Simulation summary

Y$_{3}$Mg$_{2}$CrS$_{8}$ (yttrium magnesium chromium sulfide) in R-3m, no. 166 | r2SCAN | minimum magnesium–sulfur bond distance d$_{min}$: 2.41 Å | minimum chromium–sulfur bond distance d$_{min}$: 2.52 Å | minimum yttrium–sulfur bond distance d$_{min}$: 2.68 Å
Sc$_{4}$Sb$_{2}$AsTe in P2/m, no. 10 | r2SCAN | minimum scandium–arsenic bond distance d$_{min}$: 2.79 Å | minimum scandium–antimony bond distance d$_{min}$: 2.86 Å | minimum scandium–tellurium bond distance d$_{min}$: 2.92 Å
Sr-Zn-In compound SrZnIn$_{2}$ in Cmcm, no. 63 | r2SCAN | minimum zinc–indium bond distance d$_{min}$: 2.83 Å | minimum strontium–zinc bond distance d$_{min}$: 3.35 Å
PrRuSi (praseodymium ruthenium silicide) in P4/nmm, no. 129 | r2SCAN | minimum ruthenium–silicon bond distance d$_{min}$: 2.42 Å | minimum praseodymium–ruthenium bond distance d$_{min}$: 3.09 Å
Zr-Ni-Ga compound ZrNi$_{2}$Ga$_{5}$ in I4/mmm, no. 139 | r2SCAN | minimum nickel–gallium bond distance d$_{min}$: 2.39 Å | minimum zirconium–gallium bond distance d$_{min}$: 2.82 Å
BaSrMgP$_{2}$ (barium strontium magnesium phosphide) in Cmc2$_{1}$, no. 36 | r2SCAN+rVV10 | minimum magnesium–phosphorus bond distance d$_{min}$: 2.60 Å | minimum strontium–phosphorus bond distance d$_{min}$: 2.98 Å | minimum barium–phosphorus bond distance d$_{min}$: 3.12 Å
Rb3La2HoTe6 in C2/m | r2SCAN+rVV10 | minimum holmium–tellurium bond distance d$_{min}$: 3.10 Å | minimum lanthanum–tellurium bond distance d$_{min}$: 3.23 Å | minimum rubidium–tellurium bond distance d$_{min}$: 3.61 Å
Ti$_{6}$In$_{2}$H (titanium indium hydride) in Fm-3m, no. 225 | r2SCAN | minimum titanium–hydrogen bond distance d$_{min}$: 2.08 Å | minimum titanium–indium bond distance d$_{min}$: 2.95 Å
Nb$_{2}$VB$_{6}$ (niobium vanadium boride) in P6/mmm, no. 191 | r2SCAN | B–B nearest-neighbor distance: 1.74 Å | minimum vanadium–boron bond distance d$_{min}$: 2.39 Å | minimum niobium–boron bond distance d$_{min}$: 2.42 Å
Zr-Ti-Sn compound ZrTiSn in I4/mmm, no. 139 | r2SCAN | Ti–Ti nearest-neighbor distance: 2.85 Å | minimum titanium–tin bond distance d$_{min}$: 2.88 Å | minimum zirconium–tin bond distance d$_{min}$: 2.94 Å
Zr$_{2}$MnCoIr$_{2}$Al$_{2}$ in P-4m2, no. 115 | r2SCAN | minimum cobalt–aluminum bond distance d$_{min}$: 2.69 Å | minimum iridium–aluminum bond distance d$_{min}$: 2.69 Å | minimum zirconium–cobalt bond distance d$_{min}$: 2.71 Å | minimum zirconium–iridium bond distance d$_{min}$: 2.71 Å | minimum zirconium–manganese bond distance d$_{min}$: 2.75 Å
W$_{2}$Fe$_{21}$B$_{6}$ (tungsten iron boride) in Fm-3m, no. 225 | r2SCAN | minimum iron–boron bond distance d$_{min}$: 2.10 Å | Fe–Fe nearest-neighbor distance: 2.35 Å | minimum tungsten–iron bond distance d$_{min}$: 2.44 Å